DFT results

formula & symmetry & case & functional & result & measured \\
\hline
rock-salt barium oxide (BaO) & - & - & PBEsol & average linear CTE at 300 K 15.11 ppm/K; Grüneisen parameter at 300 K 1.875; isobaric heat capacity C$_{p}$ at T = 300 K 48.32 J/(mol K); entropy at 298.15 K 73.70 J/(mol K) & linear thermal expansion coefficient 12.8 10⁻⁶/K, Grüneisen parameter 1.598 (rock salt, 296 K), heat capacity 47.3 J/(mol K) (298.15 K), standard entropy 72.09 J/(mol K) (298.15 K) \\
FeYGe & I4/mmm, tetragonal & (100) surface, 6.0 Å thick film & PBEsol+DMFT & γ 22.086 mJ/(mol K²) & - \\
IrNbTaTi & F$\bar{4}$3m, cubic & -1% equibiaxial strain in (001) & PBEsol+DMFT & γ 7.972 mJ/(mol K²) & - \\
NbLi$_{2}$O$_{3}$ & C2/m, monoclinic & - & r2SCAN & constant-volume heat capacity (Cv, 50 K) 9.6 J/(mol K); constant-volume heat capacity (Cv, 100 K) 38.4 J/(mol K); constant-volume heat capacity (Cv, 200 K) 88.8 J/(mol K); constant-volume heat capacity (Cv, 298 K) 114.6 J/(mol K); constant-volume heat capacity (Cv, 600 K) 139.2 J/(mol K); constant-volume heat capacity (Cv, 1000 K) 145.8 J/(mol K) & - \\